First-principles data

Crystal  Space group  System  Functional  Remark  Result  measured
BaCF  C2/m, monoclinic  +2.4% (001) biaxial strain, out-of-plane dimension fixed  HSE06+BSE  -  Eb^exc of the direct-exciton ground state 1.322 eV; energy of the lowest optically active exciton 4.075 eV; refractive index at 589 nm including excitonic effects 1.761  -
COTe  R3m  at 1 GPa  HSE06+BSE  -  Eb^exc of the direct-exciton ground state 2.083 eV; energy of the lowest optically active exciton 3.165 eV  -
α-CF4  C2/c  at 1 GPa  HSE06+BSE  -  Eb^exc of the direct-exciton ground state 3.374 eV; energy of the lowest optically active exciton 9.787 eV; refractive index at 589 nm including excitonic effects 1.366  -
wolframite-type gallium orthotantalate  -  biaxial ε∥ = +1.2%, (001) plane  G0W0+BSE  doubtful: the k-points may have missed a band edge, or a crossing of bands  Eb^exc of the direct-exciton ground state 0.568 eV  -
BaTiF6  R-3m  -  G0W0+BSE  -  Eb^exc of the direct-exciton ground state 3.022 eV; energy of the lowest optically active exciton 6.291 eV; refractive index at 589 nm including excitonic effects 1.610  -
TlVF8  Amm2, orthorhombic  uniaxial strain ∥ [001]: -1%  G0W0+BSE  -  Eb^exc of the direct-exciton ground state 2.440 eV; energy of the lowest optically active exciton 3.607 eV  -
K2HOCl  P21/m, monoclinic  -  HSE06+BSE  -  Eb^exc of the direct-exciton ground state 1.305 eV; energy of the lowest optically active exciton 4.189 eV; refractive index at 589 nm including excitonic effects 1.679  -
MgTeMoO6  P21212  -  HSE06+BSE  -  Eb^exc of the direct-exciton ground state 0.805 eV; energy of the lowest optically active exciton 3.440 eV; refractive index at 589 nm including excitonic effects 2.329  -
wolframite-type scandium orthotantalate  -  biaxial ε∥ = +0.75%, (010) plane  HSE06+BSE  -  Eb^exc of the direct-exciton ground state 0.632 eV; energy of the lowest optically active exciton 5.261 eV; refractive index at 589 nm including excitonic effects 2.264  -
PbGe4O9  C2  +3.6% uniaxial strain along [100], other dimensions held  G0W0+BSE  -  Eb^exc of the direct-exciton ground state 0.810 eV; energy of the lowest optically active exciton 4.573 eV; refractive index at 589 nm including excitonic effects 2.040  unstrained PbGe4O9 (otjisumeite): refractive index = 1.92 (single crystal, at 589 nm, least principal value)
Cs2AlF5 (dicesium pentafluoroaluminate)  P4/mmm, tetragonal  -  HSE06+BSE  -  Eb^exc of the direct-exciton ground state 1.471 eV; refractive index at 589 nm including excitonic effects 1.517  -
YTaO4 (yttrium orthotantalate)  Cmc21, orthorhombic  uniaxial strain ∥ [001]: -1.5%  HSE06+BSE  -  Eb^exc of the direct-exciton ground state 0.504 eV; energy of the lowest optically active exciton 4.833 eV; refractive index at 589 nm including excitonic effects 2.215  -
SBr  Aea2, orthorhombic  at 4 gigapascals  HSE06+BSE  -  Eb^exc of the direct-exciton ground state 0.548 eV; energy of the lowest optically active exciton 2.536 eV  -
PbMnF6  R-3m, rhombohedral  -  G0W0+BSE  -  Eb^exc of the direct-exciton ground state 3.830 eV; refractive index at 589 nm including excitonic effects 1.756  -
YFCl2  P63/mmc, hexagonal  in the YFBr2 lattice  HSE06+BSE  -  Eb^exc of the direct-exciton ground state 1.370 eV; energy of the lowest optically active exciton 4.997 eV; refractive index at 589 nm including excitonic effects 1.797  -
MgHfN2  P3m1, trigonal  -  HSE06+BSE  -  Eb^exc of the direct-exciton ground state 0.456 eV; energy of the lowest optically active exciton 3.922 eV; refractive index at 589 nm including excitonic effects 2.744  -